Calculated properties

BaLa2BeO5 (P21/c) was studied in DFT-r2SCAN, where its density equals 6.60 g/cm^3, its decomposition energy (negative if stable) equals -36 meV/atom and its E_coh equals 6.48 eV atom⁻¹.

orthorhombic RhSrGe2 (No. 63) was studied in DFT-r2SCAN, where its real relative permittivity (n² − k²) at 633 nm equals -6.1 and its imaginary permittivity ε″ at 633 nm equals 12.

Within r2SCAN+rVV10, Pnma HfSi (110) on a F-43m SiC (110) substrate (remark: this method failed a lab check: work of separation) is found to have an interfacial work of separation of 3.02 J m⁻².

Within DFT-r2SCAN, triclinic Zr2Y2O7 (No. 2) is found to have an atomic volume of 13.1 Å³/atom.

hexagonal Zn4Mg3 (No. 176) was studied in DFT-r2SCAN, where its real relative permittivity (n² − k²) at 633 nm equals -38 and its imaginary permittivity ε″ at 633 nm equals 24.

A niobium-on-magnesium antisite in orthorhombic Nb2MgO6 (No. 60) was studied in DD-RSH-CAM, where its acceptor level (0/-) above E_v equals 5.11 eV, its acceptor level (0/-) below E_c equals 1.42 eV, its double acceptor level (-/2-) above E_v equals 5.20 eV, its double acceptor level (-/2-) below E_c equals 1.34 eV, its triple acceptor level (2-/3-) above E_v equals 5.32 eV and its triple acceptor level (2-/3-) below E_c equals 1.21 eV.

Within r2SCAN + SOC, BiTeSe3 (P21/m) (remark: The undoped crystal's own electrons and holes change the coefficient by 10 μV/K or more up to 10²¹ per cm³ at 300 K, up to 10²¹ at 600 K and up to 10²¹ at 900 K, and the second set's often at heavier doping and lower temperature too. Those values, of which some even have their sign reversed, hang on the overlap, and on giving electrons and holes the same relaxation time. r2SCAN can close a real gap. HSE06 gives these bands no gap) is found to have an undoped conductivity σ divided by scattering time τ at 300 K of 79 ×10¹⁸ per Ω m s, an undoped conductivity σ divided by scattering time τ at 600 K of 80 ×10¹⁸ per Ω m s and an undoped conductivity σ divided by scattering time τ at 900 K of 81 ×10¹⁸ per Ω m s.

Within DFT-r2SCAN, monoclinic OsSbTe (No. 14) (T/K = 300) is found to have an a-axis lattice thermal conductivity of 21 W m-1 K-1, a lattice thermal conductivity along the b axis of 20 W m-1 K-1 and a lattice part of the thermal conductivity along c of 21 W m-1 K-1.

Within DFT-r2SCAN, monoclinic AmSr2K3O6 (No. 12) is found to have a density-of-states mass of conduction electrons of 7.8 mₑ, an effective conduction band density of states (300 K) of 5.5e+20 cm⁻³, a gap to the next-higher conduction band in the same spin channel of 0.00 eV, an energy of the opposite-spin conduction band minimum above the CBM of 1.70 eV, an effective mass of holes of 8.0 mₑ and a hole density-of-states effective mass of 12 mₑ.

tetragonal ZrMgO3 (No. 99) was studied in r2SCAN+D3(BJ), where its atomic volume equals 13.9 Å³/atom.

LiSr3NbO6 (R-3c) was studied in DFT-r2SCAN, where its electron band mass equals 1.50 mₑ.

amorphous As5Te50Se45 was studied in r2SCAN+rVV10 (remark: a learned potential made the glass; this method failed its lab check; its conductivities tend to be low), where its harmonic (Allen-Feldman) thermal conductivity at 100 K equals 0.134 W m-1 K-1, its harmonic (Allen-Feldman) thermal conductivity at 150 K equals 0.138 W m-1 K-1, its harmonic (Allen-Feldman) thermal conductivity at 200 K equals 0.140 W m-1 K-1, its harmonic (Allen-Feldman) thermal conductivity at 250 K equals 0.141 W m-1 K-1, its harmonic (Allen-Feldman) thermal conductivity at 400 K equals 0.142 W m-1 K-1 and its harmonic (Allen-Feldman) thermal conductivity at 500 K equals 0.142 W m-1 K-1.

Within RPA@r2SCAN, hexagonal SbSeBr (No. 186) is found to have a formation energy of -0.46 eV atom⁻¹.

Ag2ZnP2O7 (P42/mnm) was studied in DFT-r2SCAN, where its electron band mass equals 0.46 mₑ.

rhombohedral Rh3Ba2Ge (No. 166) was studied in DFT-r2SCAN, where its occupation n_5p per Ba atom equals 5.9, its Ba 5p-band center vs. E_F (occupied states) equals -13.21 eV, its occupation n_4d per Rh atom equals 8.6, its Rh 4d-band center vs. E_F (occupied states) equals -1.86 eV, its occupation n_4s per Ge atom equals 1.5 and its Ge 4s-band center vs. E_F (occupied states) equals -8.81 eV.

Within DFT-r2SCAN, Cu2NiPSe4 (P1) is found to have a nickel electric field gradient (V_zz) of 14.9 ×10²¹ V/m², an EFG asymmetry parameter η at the Ni site of 0.39, a Ni quadrupolar coupling magnitude of 58.3 MHz, a highest-frequency Ni NQR line of 29.9 MHz, a phosphorus electric field gradient (V_zz) of 0.47 ×10²¹ V/m² and an EFG asymmetry parameter η at the P site of 0.34.

Within DFT-r2SCAN, rhombohedral AgMg2B2 (No. 166) is found to have a density of 4.49 g/cm^3, a decomposition energy (negative if stable) of 60 meV/atom, an E_coh of 3.87 eV atom⁻¹ and a total density of states (TDOS) at E_F of 0.29 per eV per atom.

monoclinic InMgAgSe3 (No. 8) was studied in perturbation theory (r2SCAN), where its high-frequency dielectric constant used as input to AMSET equals 6.4.

cubic Kr (No. 223) (at a pressure of 3 GPa) was studied in r2SCAN+D3(BJ), where its lowest zone-center optical phonon frequency (negative if imaginary) equals 33.45 cm-1.

Within DFT-HSE06, triclinic C12H12N2O5S (No. 2) is found to have a calculated electronic band gap of 2.48 eV.

Within DFT-r2SCAN, monoclinic BiAg3F7 (No. 8) is found to have a shortest Bi–F bond length of 2.14 Å and a shortest Ag–F bond length of 2.16 Å.

rhombohedral NiMo2W (No. 166) (at the lattice parameters of NbMo2Ni) was studied in DFT-HSE06, where its calculated electronic band gap equals 0.00 eV.

Within DFT-PBEsol, hexagonal VTa2C (No. 194) is found to have a density of 12.71 g/cm^3, a mean nearest-neighbour distance of 2.334 Å, a lattice parameter a of 3.020 Å, a c of 14.05 Å and a mean bond length between the V site and its 12 nearest neighbours of 2.920 Å.

tetragonal AgPt2Ru (No. 123) was studied in DFT-PBEsol (remark: without LO-TO splitting), where its highest-frequency Γ mode without LO–TO splitting equals 233 cm-1.